Computed values

HfNI (R-3m) by r2SCAN+rVV10 → single-axis rms displacement u_rms (Hf, 298 K) 0.066 Å, single-axis rms displacement u_rms (N, 298 K) 0.075 Å, single-axis rms displacement u_rms (I, 298 K) 0.085 Å
zirconium diphosphate (Pnnm, no. 58), C atom occupying an O lattice site (CO), site 2c at 0 0.5 0, in the growth that favours it most by r2SCAN with HSE06 band edges (remark: further charges may be stable; The perfect crystal gains by a distortion that a defect or a carrier set off in another calculation, so it is probably unstable at 0 K, and these numbers are for the undistorted form) → formation energy (charge 0, Fermi level at VBM) 3.39 eV, formation energy (charge -1, Fermi level at VBM) 7.15 eV, formation energy (charge -2, Fermi level at VBM) 12.15 eV
TiSnPtSe₆ (P3m1, no. 156) by rev-vdW-DF2 → E_form -0.58 eV per atom
Y8NTe4Se3 (R-3m) by r2SCAN+rVV10 → electric field gradient Vzz at N 0.13 ×10²¹ V/m², (Vxx − Vyy)/Vzz at the N site 0.00, magnitude of e²qQ/h at the N site 0.062 MHz, N NQR frequency ν_NQR (highest line) 0.047 MHz, electric field gradient Vzz at Se 3.77 ×10²¹ V/m², (Vxx − Vyy)/Vzz at the Se site 0.56
RbGa(SeO₄)₂ (P3̄, no. 147) by r2SCAN meta-GGA → 4p orbital population per Rb atom (occupied states) 6.0, occupied Rb 4p band centre relative to the VBM -7.64 eV, 4s orbital population per Ga atom (occupied states) 0.5, occupied Ga 4s band centre relative to the VBM -7.14 eV, 4p orbital population per Ga atom (occupied states) 0.8, occupied Ga 4p band centre relative to the VBM -5.22 eV
Zn3Al (I4/mmm) by HSE06 hybrid DFT → frequency of the lowest Γ-point optical mode (negative values denote imaginary frequencies) 109.5 cm-1
RbLaZnSe₃ (Cmcm, no. 63) by r2SCAN+rVV10 → occupied Zn 3d band centre relative to the VBM -6.18 eV, 4p orbital population per Se atom (occupied states) 4.9, occupied Se 4p band centre relative to the VBM -1.39 eV
HfO2 (Pca21), Sr on Hf's site next to Zr on Hf's site by HSE06 hybrid DFT → pairing energy for Fermi level in the middle of the gap (positive means attraction) 0.01 eV, pairing energy for Fermi level at the conduction band minimum (positive means attraction) -0.40 eV, pairing energy for neutral pair from neutral constituents (positive means attraction) 0.04 eV
Li₂ScBr₅ (Cm, no. 8) by r2SCAN+rVV10 → electron mass 11° off the [101̄] direction 3.5 mₑ, electron mass 20° off the [101] direction 5.5 mₑ, me* along b 20 mₑ
Zr₂Zn₂Sn (P4/mbm, no. 127) by r2SCAN meta-GGA → cell volume per atom 19.1 Å³ per atom
Ag₂BiSb (Pmma, no. 51), 1 + 1 superlattice by BLYP → density of electronic states g(E) within roughly 0.4 eV on either side of the Fermi level 0.487 states/eV per atom
Sr2AlUS6 (P21/c) by HSE06 hybrid DFT → computed smallest direct band-gap energy Eg,dir 2.40 eV
Mn3Ni2Pt3 (Immm) by r2SCAN meta-GGA → ρλ product along the least favorable axis 51.0 ×10⁻¹⁶ Ω m²
ThPo₂Cl₂ (C2/m, no. 12) by r2SCAN+rVV10 → E_form -1.59 eV per atom
Sc₂TeSe (R3̄m, no. 166) by PET-OMat-S (machine-learned potential) → polycrystalline shear modulus in the Voigt-Reuss-Hill approximation 33.05 GPa, VRH-averaged elastic modulus E 85.66 GPa, energy per atom referenced to the P63/mmc structure 54.16 meV per atom, Poisson's ratio from the Hill-averaged bulk and shear moduli 0.296, polycrystalline longitudinal elastic wave velocity vl 4.621 km/s, polycrystalline transverse sound velocity 2.488 km/s
Ba₆Bi₃Sb (P2₁/c, no. 14) by r2SCAN+rVV10 → electric field gradient Vzz at Sb 8.45 ×10²¹ V/m², (Vxx − Vyy)/Vzz at the Sb site 0.39, magnitude of e²qQ/h at the Sb site 111 MHz, Sb NQR frequency ν_NQR (highest line) 32.3 MHz
padmaite (BiPdSe) by PBEsol + SOC → electron-phonon coupling strength 0.40, proportion of the total e-ph coupling strength λ carried by the three lowest-lying branches 13 %, superconducting critical temperature Tc 0.21 K, superconducting critical temperature Tc (anisotropic calculation) 0.25 K, Tc (McMillan) 0.25 K, Tc (Allen-Dynes) 0.25 K [lab value: superconducting temperature = 1 K]
Mn4Ni5 (I4/mmm) by PET-OMat-S (machine-learned potential) (remark: not the ground state) → bulk modulus 122 GPa
Ba₄Hf₃S₁₀ (I4/mmm, no. 139) by r2SCAN + SOC (remark: The undoped crystal's own electrons and holes change the coefficient by 10 μV/K or more up to 10¹⁹ per cm³ at 900 K, and the second set's often at heavier doping and lower temperature too. Those values hang on the gap, and on giving electrons and holes the same relaxation time. r2SCAN usually makes a gap too narrow. HSE06 gives these bands a gap of 1.43 eV) → intrinsic Seebeck coefficient at 600 K -632 uV/K, intrinsic Seebeck coefficient at 900 K -423 uV/K
Mg₃Cd₃Se₂Te₄ (Cm, no. 8) by DFT (PBEsol) → E_form -0.70 eV per atom
KNa₃Ag₂Sb₂ (Pm, no. 6) by r2SCAN+rVV10 → me* along b 0.19 mₑ, effective mass of electrons at an angle of 8° to the normal of the ab plane 0.33 mₑ, effective mass of electrons at an angle of 8° to the crystallographic a axis 0.68 mₑ
scandium vanadate (C2/m, no. 12) by r2SCAN meta-GGA → 3d orbital population per Sc atom (occupied states) 1.2, occupied Sc 3d band centre relative to the VBM -2.74 eV, 3d orbital population per V atom (occupied states) 2.9, occupied V 3d band centre relative to the VBM -3.33 eV, 2p orbital population per O atom (occupied states) 4.8, occupied O 2p band centre relative to the VBM -2.20 eV
Y2Ir4CuP3 (P-4m2) by r2SCAN meta-GGA → color coordinate L* 75, a* value 0.00, yellowness (b*) 1, C* 1
(102)-oriented Ac₃SiTe₂ surface (Fddd, no. 70) by r2SCAN+rVV10 → work function Φ 2.81 eV